{"compound": "AuGeSiP3", "space_group": "Cm", "method": "r²SCAN", "formation energy from the elements [eV/atom]": -0.11}
{"compound": "Hf3O8Sn", "space_group": "P2", "method": "r²SCAN", "formation energy from the elements [eV/atom]": -3.29}
{"compound": "NbMn4Ir", "space_group": "F-43m", "method": "r²SCAN", "formation energy from the elements [eV/atom]": -0.09}
{"compound": "Cl8Na2PbV", "space_group": "P2/m", "method": "r2SCAN+U+rVV10", "formation energy from the elements [eV/atom]": -1.50}
{"compound": "CrCuGa2Ir2Ti2", "space_group": "Fmm2", "method": "MACE-MPA-0 (machine-learned potential)", "formation energy from the elements [eV/atom]": -0.48}
{"compound": "Al2Ni2Y", "space_group": "I4/mmm", "method": "optPBE-vdW", "remark": "doubtful: it includes the strain energy of another functional's geometry", "formation energy from the elements [eV/atom]": -0.62}
{"compound": "BaCdF2H2O2", "space_group": "Pm", "method": "GGA-PBEsol", "formation energy from the elements [eV/atom]": -2.04}
{"compound": "Hf2MoSn", "space_group": "P4/mmm", "method": "r²SCAN", "formation energy from the elements [eV/atom]": -0.30}
{"compound": "ZnLa2", "space_group": "P4/mmm", "method": "r2SCAN+D3(BJ)", "formation energy from the elements [eV/atom]": -0.21}
{"compound": "Mo2Nb", "space_group": "Fd-3m", "method": "OFR2", "formation energy from the elements [eV/atom]": 0.10}
{"compound": "Al3AuTi4", "space_group": "P4/mmm", "method": "HSE", "remark": "doubtful: it includes the strain energy of another functional's geometry", "formation energy from the elements [eV/atom]": -0.42}
{"compound": "Mg2Rh3Si", "space_group": "Cmmm", "method": "optB88-vdW", "remark": "doubtful: it includes the strain energy of another functional's geometry", "formation energy from the elements [eV/atom]": -0.45}
{"compound": "Al2NiPt", "space_group": "Fm-3m", "method": "r²SCAN", "formation energy from the elements [eV/atom]": -0.85}
{"compound": "Cs2H6LiRu", "space_group": "P-3m1", "method": "r²SCAN", "formation energy from the elements [eV/atom]": -0.30}
{"compound": "Br5CaRbZn", "space_group": "C2/c", "method": "r2SCAN+rVV10", "formation energy from the elements [eV/atom]": -1.74}
{"compound": "AmAtO", "space_group": "P4/nmm", "method": "r2SCAN+rVV10", "formation energy from the elements [eV/atom]": -2.46}